DFT results

crystal; space group; system; theory; remark; result
Y₂B₅(111); P2₁/c, No. 14; top layer 2 B, then 3 Y; r²SCAN; -; surface energy per unit area 1.60 J m-2
ZrAg2In; P4mm; -; GGA-PBEsol; without LO-TO splitting; highest phonon wavenumber at q = 0 (without LO–TO splitting) 182 cm-1
RbPb₂NpI₈; P2/m, No. 10; -; r²SCAN+U; -; formation energy per atom -1.11 eV per atom
Zr₄MoGa₃; I4/mcm, No. 140; at a pressure of 16 GPa; GGA-PBEsol; -; density of states within about 0.4 eV of the Fermi energy 0.832 states/eV per atom
Ba₂Sr₂PdAu₂; C2/m, No. 12; -; r²SCAN; -; "bare intraband plasma frequency ħω_p 2.56 eV; minimum principal-axis bare plasma energy ħω_p,min 2.27 eV; position of the lowest plasmon resonance 7.94 eV; −ε′/ε″ (633 nm) 0.42; opaque-surface solar absorptance α_sol 47 %; visible light transmittance of a 10 nm film 52 %"
ZnGaAlTe4; I-4; -; r²SCAN+rVV10; -; "single-axis rms displacement u_rms (Zn, 0 K) 0.050 angstrom; single-axis rms displacement u_rms (Ga, 0 K) 0.045 angstrom; single-axis rms displacement u_rms (Al, 0 K) 0.054 angstrom; single-axis rms displacement u_rms (Te, 0 K) 0.041 angstrom"
zinc-blende CoN; -; -; r²SCAN; -; magnetic moment per atom 0.34 μB/atom
GaAlB₂N₄; R3m, No. 160; biaxially strained by -1% in the (0001) plane; r²SCAN; -; "lowest zone-centre optic mode frequency (negative when imaginary) 129.9 cm-1; direction-averaged lattice contribution to the thermal conductivity at room temperature 34.00 W/m·K; κ_L perpendicular to c at room temperature 40.51 W/m·K; directionally averaged lattice thermal conductivity at room temperature without isotope scattering 35.30 W/m·K"